First-principles data

## La₃Pd₆Sn₅ in Pmmn, no. 59
DFT (r2SCAN) results
volume of the conventional unit cell: 622.4 Å³
number of atoms in the cell: 28